r2SCAN run on zinc rhodate spinel finished: volume of the conventional unit cell (56 atoms) = 618.8 Å³, volume per atom = 11.05 Å³
r2SCAN run on WMoSi4 in P4/mmm finished: cell volume V = 80.34 Å³, number of atoms in the cell = 6, volume per atom = 13.39 Å³
r2SCAN run on Ga4GeAs3 in P-43m finished: unit cell volume (Z = 1) = 183.2 Å³
PET-OMAD-S (machine-learned potential) run on Sc2CdGa in Immm finished: cell volume (Z = 2) = 157.0 Å³
r2SCAN run on Zr5Ga4 in P6_3/mcm finished: unit cell volume (18 atoms) = 349.4 Å³, volume per atom = 19.41 Å³
LDA run on MgSiN2 in P3m1 finished: unit cell volume (4 atoms) = 42.76 Å³, volume per atom = 10.69 Å³
r2SCAN+D3(BJ)-ATM run on InGa2BSb3P in Cm finished: volume of the unit cell (Z = 2) = 400.2 Å³
r2SCAN run on Sc2Rh5InSi2 in P4/mbm finished: conventional cell volume (20 atoms) = 311.6 Å³
r2SCAN+U+rVV10 run on NiCoO3 in R3c finished: cell volume (hexagonal axes) = 261.3 Å³, number of atoms in the cell = 30
HSE06+D3 run on Ag2SnSe2S in Cmc21 finished: volume of the unit cell (Z = 4) = 610.8 Å³, volume per atom = 25.45 Å³
r2SCAN run on Rb3NiO2 in P41212 finished: volume of the unit cell = 572.2 Å³, number of atoms in the cell = 24
PET-OMat-S (machine-learned potential) run on Be12Ti in I4/mmm finished: unit cell volume (Z = 2) = 223.0 Å³
r2SCAN run on BaPt2S4 in P2_1/m finished: conventional cell volume (Z = 2) = 317.1 Å³
PBE run on TiSi3C4 in P-4m2 finished: cell volume = 89.84 Å³, number of formula units Z = 1
PBEsol run on ZrTiAg in P4/nmm finished: cell volume (6 atoms) = 110.9 Å³
r2SCAN run on KMo2Cl3F4 in C2 finished: volume of the unit cell (20 atoms) = 398.6 Å³
PET-OMat-S (machine-learned potential) run on TiGaN2 in R3m finished: unit cell volume (hexagonal axes) = 289.9 Å³, number of atoms in the cell = 24, volume per atom = 12.08 Å³
r2SCAN run on Pd3PtAl3Ge in R3 finished: unit cell volume (hexagonal axes, Z = 3) = 350.2 Å³, volume per atom = 14.59 Å³
r2SCAN run on NbRh2Pd in P4/mmm finished: conventional cell volume (Z = 1) = 58.83 Å³
r2SCAN run on zinc(II) sulfate in Pnma finished: unit-cell volume = 273.8 Å³, number of atoms in the cell = 24, volume per atom = 11.41 Å³
r2SCAN+rVV10 run on Tl3SbTeSe2 in P2_12_12_1 finished: conventional cell volume (Z = 4) = 885.9 Å³
PET-MAD-S 1.6 (machine-learned potential) run on ZnAl2SiN4 in I-42m finished: unit cell volume = 165.3 Å³, number of atoms in the cell = 16
r2SCAN+rVV10 run on MnTh2N3 in Immm finished: volume of the unit cell (Z = 2) = 171.8 Å³
LDA run on Ta2VAlN2 in P4/nmm finished: volume of the unit cell (12 atoms) = 138.3 Å³
MACE-MPA-0 (machine-learned potential) run on Rb4ICl7 in Amm2 finished: cell volume V = 948.3 Å³, number of formula units Z = 2
MACE-MPA-0 (machine-learned potential) run on YInSi2O7 in C2 finished: unit cell volume = 284.0 Å³, number of formula units Z = 2
r2SCAN+rVV10 run on plutonium(IV) bromide in C2/c finished: conventional cell volume = 700.2 Å³, number of atoms in the cell = 20, volume per atom = 35.01 Å³
PBEsol run on HfTaVSi6 in P2 finished: cell volume V (Z = 1) = 128.6 Å³, volume per atom = 14.29 Å³
r2SCAN run on HgTaNi2 in P4/mmm finished: unit cell volume = 59.60 Å³, number of atoms in the cell = 4
PBEsol run on CsKMgCdSb2 in Pmm2 finished: unit cell volume (6 atoms) = 200.9 Å³
HSE06+D3 run on orthorhombic elemental iodine finished: volume of the unit cell (8 atoms) = 364.9 Å³, volume per atom = 45.61 Å³
PET-OMat-S (machine-learned potential) run on LaYInAl in Imm2 finished: cell volume V = 217.8 Å³, number of formula units Z = 2